1. bcc Ta: rSCAN unit cell volume 36.15 Å³, number of atoms in the cell 2, volume per atom 18.08 Å³
2. Hg2SbF6 (space group #2): r²SCAN+rVV10 unit cell volume 302.4 Å³, number of formula units Z 2, volume per atom 16.80 Å³
3. Hf2Ta3VC6 (space group #12): PET-OMat-S (machine-learned potential) unit cell volume (24 atoms) 271.6 Å³, volume per atom 11.32 Å³
4. Hf2CN (space group P4/mmm): GGA-PBE volume of the conventional unit cell (Z = 1) 48.78 Å³
5. Li3Ag3F5Br (space group #156): DFT-LDA unit cell volume (12 atoms) 139.5 Å³, volume per atom 11.62 Å³
6. HfTiPtSe6 (space group #156): HSE06+D3(BJ) unit cell volume (Z = 1) 192.5 Å³, volume per atom 21.39 Å³
7. Al5P2As3 (space group R3m): MACE-MPA-0+D3(BJ) (machine-learned potential) cell volume V (hexagonal axes) 649.8 Å³, number of formula units Z 3
8. V3W (space group P4/mmm): DFT-LDA unit cell volume 53.07 Å³, number of atoms in the cell 4
9. Cu5InTe4 (space group Pm): r²SCAN+rVV10 unit-cell volume (10 atoms) 231.8 Å³
10. Au2MnGeS4 (space group #82): HISS volume of the conventional unit cell 347.7 Å³, number of atoms in the cell 16, volume per atom 21.73 Å³
11. Hf3Ni3Pt9In (space group #187): r²SCAN volume of the conventional unit cell 245.6 Å³, number of formula units Z 1, volume per atom 15.35 Å³
12. Ta2Nb3 (space group Fmmm): GGA-PBEsol volume of the conventional unit cell (20 atoms) 351.6 Å³
13. sphalerite (ZnS): SCAN+rVV10 conventional cell volume 154.8 Å³, number of formula units Z 4, volume per atom 19.35 Å³
14. Sn2PtS6 (space group C2/m): rVV10 volume of the unit cell (Z = 2) 397.9 Å³
15. HfTiMnIr (space group P4mm): r²SCAN volume of the conventional unit cell (Z = 1) 60.45 Å³
16. Mg3VIr4 (space group #166): r²SCAN unit-cell volume (hexagonal axes) 344.3 Å³, number of formula units Z 3, volume per atom 14.34 Å³
17. antimonselite (Sb2Se3): HSE06+D3(BJ) unit cell volume 513.0 Å³, number of atoms in the cell 20
18. RbGdHgS3 (space group Cmcm): r²SCAN+rVV10 unit cell volume (Z = 4) 645.6 Å³, volume per atom 26.90 Å³
19. Sn3SeTe2 (space group #15): GGA-PBEsol cell volume V (24 atoms) 706.8 Å³, volume per atom 29.45 Å³
20. arsenopyrite-type OsAsS: r²SCAN+rVV10 unit cell volume 196.9 Å³, number of atoms in the cell 12
21. Hf2MnFe3 (space group #166): MACE-MPA-0 (machine-learned potential) unit cell volume (hexagonal axes, Z = 3) 256.8 Å³
22. HgCdTe2 (space group #160): PBE+D3(BJ) (remark: doubtful) unit cell volume (hexagonal axes) 426.9 Å³, number of formula units Z 3
23. Cs2AgInCl6 double perovskite: GGA-PBEsol unit cell volume 1119 Å³, number of formula units Z 4
24. TiOsRuSi (space group #216): SCAN unit cell volume 211.1 Å³, number of atoms in the cell 16
25. ZnTe: r²SCAN+rVV10 cell volume 225.0 Å³, number of atoms in the cell 8
26. HfTi3N2 (space group #99): HSE unit cell volume 77.40 Å³, number of formula units Z 1
27. La2PdPtGa4Al8 (space group I4/mmm): PET-OMat-S (machine-learned potential) conventional cell volume 618.3 Å³, number of atoms in the cell 32
28. IrSF (space group P3m1): SevenNet-l3i5+D3(BJ) (machine-learned potential) unit cell volume 48.25 Å³, number of formula units Z 1, volume per atom 16.08 Å³
29. GaN (space group #194): DFT-LDA unit-cell volume (4 atoms) 58.45 Å³, volume per atom 14.61 Å³
30. eskolaite (Cr2O3): HSE unit-cell volume (hexagonal axes, Z = 6) 288.3 Å³
31. K3ScCl6 (space group #148): DFT-LDA unit cell volume (hexagonal axes, Z = 3) 829.0 Å³, volume per atom 27.63 Å³
32. tetragonal KO2: revPBE volume of the conventional unit cell (Z = 2) 116.8 Å³